First-principles data

- Ta3Al (Pm-3n): rVV10 unit cell volume (8 atoms) 142.2 Å³, volume per atom 17.78 Å³
- Al5Ga3O12 (P1): PET-MAD-S 1.6 (machine-learned potential) unit cell volume 174.1 Å³, number of formula units Z 1, volume per atom 8.703 Å³
- cubic Heusler Mn3Ge (Fm-3m): DFT (LDA) volume of the conventional unit cell (Z = 4) 175.9 Å³
- CsGaO2 (Fd-3m): MACE-MPA-0 (machine-learned potential) volume of the conventional unit cell (32 atoms) 624.0 Å³, volume per atom 19.50 Å³
- Ga2CO (P-4m2): SevenNet-l3i5 (machine-learned potential) unit cell volume (Z = 1) 49.94 Å³
- Y2AuPd3 (P4mm): TM unit cell volume 114.9 Å³, number of formula units Z 1, volume per atom 19.16 Å³
- O8 Pb1 Si1 Sn2 (P2): DFT-r2SCAN cell volume (12 atoms) 133.7 Å³, volume per atom 11.14 Å³
- Hf1 O4 Si1 (P-42_1m): DFT-r2SCAN conventional cell volume (Z = 2) 120.7 Å³, volume per atom 10.06 Å³